Simulation summary

r2SCAN+rVV10 gives Tl3Np3PuSe8 in R-3m a magnitude of the Np spin magnetic moment with spin-orbit coupling of 3.40 Bohr magnetons, a magnitude of the Pu spin magnetic moment with spin-orbit coupling of 4.51 Bohr magnetons and a total spin moment M_spin with spin–orbit coupling (SOC) of 15.49 μB per formula unit.